Calculated properties

Compound; Space group; Functional; Result; lab value
Na3CuCl6; No. 166; r2SCAN+rVV10; distance to the next valence band of its spin 0.07 eV; -
BiNiO3; P21/m; r2SCAN; "Neel temperature 305 K; mean field temperature 417 K; Curie Weiss temperature -392 K; magnon bandwidth 126 meV; fastest magnon speed 45 km/s"; "BiNiO3 (P-1): Néel temperature 300 K (onset of weak spin-canted moment); BiNiO3 (perovskite, P-1): Curie-Weiss temperature -262 K"